formula; space group; system; method; remark; result
potassium carbonate; P21/c; -; DFT (r2SCAN); -; "electron Frohlich coupling 4.24; electron polaron binding 180 meV; electron polaron mass 1.7 m_e; hole Frohlich coupling 14.9; mean longitudinal polar phonon 40 meV"
amorphous NiIrSiN (atomic ratio Ni:Ir:Si:N = 53:29:5:13); -; -; DFT (r2SCAN); "a learned potential made the glass; not converged"; thermopower at 300 K 1.6 μV/K
AsP; Cmc21; -; r2SCAN+D4; -; bulk modulus 32 GPa
LaIr2SnP; P4/nmm; -; DFT (r2SCAN); -; "field gradient Vzz (La) 8.24 ×10²¹ V/m²; field gradient's asymmetry (La) 0.00; quadrupole coupling size (La) 41.1 MHz; highest NQR line (La) 8.80 MHz; field gradient Vzz (Sn) -11.4 ×10²¹ V/m²; field gradient's asymmetry (Sn) 0.00"
CeHfV2O6; P1; -; r2SCAN+U; -; "field gradient Vzz (Hf) 18.4 ×10²¹ V/m²; field gradient's asymmetry (Hf) 0.21; quadrupole coupling size (Hf) 1499 MHz; highest NQR line (Hf) 320 MHz"
monoclinic zirconia; -; La_Zr–F_O center; DFT (r2SCAN); -; "lowest energy found relative to the nearest pair (charge 0, 3.61 Å apart) 0.25 eV; lowest energy found relative to the nearest pair (charge 0, 3.75 Å apart) 0.32 eV; lowest energy found relative to the nearest pair (charge 0, 3.96 Å apart) 0.27 eV; lowest energy found relative to the nearest pair (charge 0, 4.31 Å apart) 0.30 eV; lowest energy found relative to the nearest pair (charge 0, 4.57 Å apart) 0.29 eV; lowest energy found relative to the nearest pair (charge 0, 4.81 Å apart) 0.25 eV"
amorphous Ta76Hf24 oxide; -; -; r2SCAN+rVV10; a learned potential made the glass; "density 7.954 g/cm³; Young's modulus 100.809 GPa; mean coordination of the cations 5.839; mean bond length 2.002 Å; formation energy -3.178 eV/atom"
ordered GeS0.5Se1.5; Cm; ε_biax = -2.4% in the (001) plane; SevenNet-l3i5+D3(BJ) (machine-learned potential); doubtful: it relaxed to a cell whose proportions differ from the given one's by over 8%; lowest optical phonon at the zone centre (negative if imaginary) 55.94 cm⁻¹
cobalt diselenide; C2/m; -; DFT (r2SCAN); -; "elastic constant (C44) 54.7 GPa; elastic constant (C55) 70.5 GPa; elastic constant (C66) 60.2 GPa; elastic constant (C15) 12.6 GPa; elastic constant (C25) -4.6 GPa; elastic constant (C35) 16.0 GPa"
KInO2; Pna21; -; MACE-MPA-0+D3(BJ) (machine-learned potential); -; formation energy -1.72 eV per atom
SrTaIr; P4/nmm; -; PET-OMAD-S (machine-learned potential); -; lowest optical phonon at the zone centre (negative if imaginary) 82.47 cm⁻¹
Sc5GeSe5; C2/m; -; phonons alone in r2SCAN, at 300 K; -; mean free path of electrons at 300 K in r2SCAN 12.1 nm